## CaV3Sb4 (Fmmm), W substituting for V (site 1 of 2), 1 in 12
HSE06 results
density of states within about 0.4 eV of the Fermi energy: 0.556 states/eV per atom

## Al2 Ni1 (#139), zinc substituting for aluminum (10-fold site), 1 in every 20 substituted
r²SCAN+SOC results
density of states within about 0.4 eV of the Fermi energy: 0.380 states/eV per atom

## Co7 Cu4 Ru3 (#156), palladium substituting for copper (next to 3 Co, 6 Cu and 3 Ru), 8.33% Pd substitution
PBEsol results
density of states within about 0.4 eV of the Fermi energy: 0.957 states/eV per atom
near-EF spin polarization: -29.82 %
cell spin magnetic moment: 31.9 μB
largest on-site spin moment: 1.688 μB

## Ni1 P1 Y1 (#194), neutral nickel on the yttrium site (site 1 of 2), 36-atom host supercell
LDA results
remark: doubtful: the average over energy may be far from the value at the Fermi level itself, and can even change the other way
density of states within about 0.4 eV of the Fermi energy: 0.530 states/eV per atom

## As1 Ni4 P1 Si2 Y2 (#38)
PBEsol results
density of states within about 0.4 eV of the Fermi energy: 0.499 states/eV per atom
Hill-averaged shear modulus GH: 78.95 GPa
Young's modulus (Voigt–Reuss–Hill average): 201.4 GPa
ω_max(Γ) of the simulation cell: 407.9 cm-1
enthalpy of mixing ΔH_mix from the I4mm end members YNi2SiP and YNi2SiAs: 0.366 meV per atom
Poisson's ratio (Hill): 0.276

## Ge2 Pd1 Ru1 Sr1 (#119), neutral germanium vacancy, 25-atom host supercell
r²SCAN-L results
density of states within about 0.4 eV of the Fermi energy: 0.471 states/eV per atom

## Hf1 In1 N1 Zr1 (#10), 1/1 SL
PBEsol results
density of states within about 0.4 eV of the Fermi energy: 0.390 states/eV per atom

## Hf3VS4Se4 (P-3m1)
rev-vdW-DF2 results
density of states within about 0.4 eV of the Fermi energy: 0.300 states/eV per atom
near-EF spin polarization: 49.91 %
largest on-site spin moment: 1.191 μB